{"compound": "orthorhombic aluminum orthovanadate (AlVO4)", "space_group": "Cmcm, #63", "method": "PET-OMAD-S (machine-learned potential)", "mean linear thermal expansion coefficient at 300 K [10⁻⁶/K]": 5.768, "mean Grüneisen parameter at 300 K": 0.690, "heat capacity at constant pressure at 300 K [J/(mol K)]": 103.26, "entropy at 298.15 K [J/(mol K)]": 84.48}
{"compound": "cubic NbWZn4", "space_group": "F-43m, #216", "method": "r²SCAN", "energy above hull [meV/atom]": 49, "cohesive energy [eV/atom]": 3.47, "states at Fermi level [per eV per atom]": 0.38, "unenhanced Sommerfeld coefficient [mJ/(mol K²)]": 5.40, "density [g/cm³]": 10.56, "formation energy with spin-orbit coupling [eV/atom]": -0.083}
{"compound": "Sr2Pd3Ge4Si", "space_group": "P-4m2", "method": "r²SCAN", "energy above hull [meV/atom]": 79, "cohesive energy [eV/atom]": 4.19, "states at Fermi level [per eV per atom]": 0.38, "unenhanced Sommerfeld coefficient [mJ/(mol K²)]": 9.0, "density [g/cm³]": 6.83}
{"compound": "a-CuN (atomic ratio Cu:N = 68:32)", "method": "r²SCAN", "remark": "a learned potential made the glass", "vibrational entropy at 300 K [k_B per atom]": 3.48, "zero-point energy [meV/atom]": 51.9}
{"compound": "hexagonal manganese metal (Mn)", "space_group": "P63/mmc, #194", "system": "at 10 GPa, starting from the P63/mmc structure", "expt.": "Mn (α, I-43m) at ambient pressure: Sommerfeld coefficient = 13.8 mJ/(mol K²)", "method": "PBEsol+DMFT", "electronic heat capacity coefficient γ [mJ/(mol K²)]": 4.388}
{"compound": "tetragonal LaPdAs2", "space_group": "P4/nmm, #129", "method": "r²SCAN", "energy above hull [meV/atom]": 101, "cohesive energy [eV/atom]": 4.46, "states at Fermi level [per eV per atom]": 0.90, "unenhanced Sommerfeld coefficient [mJ/(mol K²)]": 8.52, "density [g/cm³]": 7.48}
{"compound": "rhombohedral Sc3Zn7Ga2", "space_group": "R-3m, #166", "method": "r²SCAN", "energy above hull [meV/atom]": 117, "cohesive energy [eV/atom]": 2.67, "states at Fermi level [per eV per atom]": 0.60, "unenhanced Sommerfeld coefficient [mJ/(mol K²)]": 17.0, "density [g/cm³]": 6.18}
{"compound": "NaLi11P4", "space_group": "Pm-3m", "method": "r²SCAN+rVV10, quasi-harmonic to first order, at constant pressure, with the electrons' part, if any", "heat capacity at constant pressure at 300 K by r2SCAN [J/(mol K)]": 360}
{"compound": "triclinic CuZn3Ni36O40", "space_group": "P-1, #2", "method": "harmonic phonons (r²SCAN, with PBEsol+U's Born charges)", "ratio of the lowest phonon gap's upper edge to its lower (1 if there is no gap) by r2SCAN": 1, "zero-point energy by r2SCAN [meV per atom]": 57.8, "vibrational entropy at 298 K by r2SCAN [J/(mol K)]": 1560, "harmonic heat capacity at 298 K by r2SCAN [J/(mol K)]": 1632}
{"compound": "Mg2TeS", "space_group": "R3m", "method": "r²SCAN+rVV10", "isochoric heat capacity (50 K) [J/(mol K)]": 26.4, "isochoric heat capacity (100 K) [J/(mol K)]": 54.0, "isochoric heat capacity (200 K) [J/(mol K)]": 82.0, "isochoric heat capacity (298 K) [J/(mol K)]": 90.8, "isochoric heat capacity (600 K) [J/(mol K)]": 97.6, "isochoric heat capacity (1000 K) [J/(mol K)]": 98.8}
{"compound": "orthorhombic Fe5Ga", "space_group": "Cmmm, #65", "method": "r²SCAN", "isochoric heat capacity (50 K) [J/(mol K)]": 22.8, "isochoric heat capacity (100 K) [J/(mol K)]": 76.2, "isochoric heat capacity (200 K) [J/(mol K)]": 123.6, "isochoric heat capacity (298 K) [J/(mol K)]": 136.8, "isochoric heat capacity (600 K) [J/(mol K)]": 146.4, "isochoric heat capacity (1000 K) [J/(mol K)]": 148.2}
{"compound": "CuPt-ordered GaP0.5As0.5", "method": "r²SCAN", "entropy at 298.15 K [J/(mol K)]": 56.92}
{"compound": "orthorhombic Ba4Ga3Ge", "space_group": "Pmm2, #25", "method": "r²SCAN", "energy above hull [meV/atom]": 47, "cohesive energy [eV/atom]": 3.10, "states at Fermi level [per eV per atom]": 0.36, "unenhanced Sommerfeld coefficient [mJ/(mol K²)]": 6.80, "density [g/cm³]": 4.91}
{"compound": "FeCrGeSe4", "space_group": "P4122", "method": "r²SCAN", "energy above hull [meV/atom]": 78, "cohesive energy [eV/atom]": 3.62, "states at Fermi level [per eV per atom]": 0.17, "unenhanced Sommerfeld coefficient [mJ/(mol K²)]": 2.87, "density [g/cm³]": 5.45}
{"compound": "monoclinic Y4Ni3C5", "space_group": "C2/m, #12", "method": "r²SCAN", "energy above hull [meV/atom]": 48, "cohesive energy [eV/atom]": 6.13, "states at Fermi level [per eV per atom]": 0.44, "unenhanced Sommerfeld coefficient [mJ/(mol K²)]": 12.5, "density [g/cm³]": 5.61}
{"compound": "tetragonal CePd6Cd", "space_group": "P4/mmm, #123", "method": "r²SCAN", "energy above hull [meV/atom]": 0.0, "cohesive energy [eV/atom]": 4.32, "states at Fermi level [per eV per atom]": 0.24, "unenhanced Sommerfeld coefficient [mJ/(mol K²)]": 4.56, "density [g/cm³]": 11.09}